DFT results

We ran DFT (r2SCAN) on an electron trapped by its own lattice distortion in Cd1 Cu2 S1 Se3 Si1 in Cm, no. 8 (remark: no self-trapped carrier was found) and found that its trapping energy E_trap is 0.00 eV. We ran r²SCAN+rVV10 on Ce1 Cs1 Pd1 S3 in P2_1/m, no. 11 and found that its heat of formation is -1.50 eV atom⁻¹. We ran DFT (r2SCAN) on Ag4 Ba3 In4 in Immm, no. 71 and found that its distance between the nearest silver and indium atoms is 2.82 angstrom and its distance between the nearest barium and silver atoms is 3.60 angstrom. When substitutional cadmium on the hafnium site in monoclinic HfO2 in P2_1/c, no. 14 (12.5% Cd) is calculated with hybrid DFT (HSE06), the calculated largest eigenvalue gap in the neighborhood of the Fermi level is 4.428 eV, the total spin moment per cell is 2 μB and the largest atomic spin magnetic moment is 0.591 μB. Experiment gives undoped HfO2 (monoclinic, P21/c) a band gap of 5.8 eV. We ran r²SCAN+rVV10 on C10H12AgN3O6 in P-1, no. 2 and found that its E above hull is 343 meV/atom, its cohesive energy Ec is 4.67 eV atom⁻¹ and its ρ_calc is 2.07 g/cm³. We ran GFN1-xTB (tight binding) on ordered GaP0.75Sb0.25 in I-42m, no. 121 and found that its cell volume per atom is 23.8 Å3/atom. When Au4 Ge1 La2 Zn3 in P-4m2, no. 115 is calculated with DFT (r2SCAN), the density of states at the Fermi energy is 0.56 per eV per atom. When electrons in rhombohedral NaAsF6 in R-3 is calculated with HSE06 + spin-orbit coupling, the Seebeck coefficient (1e+18 cm⁻³ doping, 300 K) is -476 μV K⁻¹, the Seebeck coefficient (1e+19 cm⁻³ doping, 300 K) is -281 μV K⁻¹, the Seebeck coefficient (1e+20 cm⁻³ doping, 300 K) is -111 μV K⁻¹ and the Seebeck coefficient (1e+21 cm⁻³ doping, 300 K) is -27 μV K⁻¹.